* InHfTe2 (R3m): r2SCAN+rVV10 field gradient Vzz (In) 4.35 ×10²¹ V/m², field gradient's asymmetry (In) 0.00, quadrupole coupling size (In) 81.1 MHz, highest NQR line (In) 13.5 MHz, field gradient Vzz (Hf) -9.62 ×10²¹ V/m², field gradient's asymmetry (Hf) 0.00
* PuRhPdAu (Pmmm): DFT (r2SCAN) volume 17.9 Å³/atom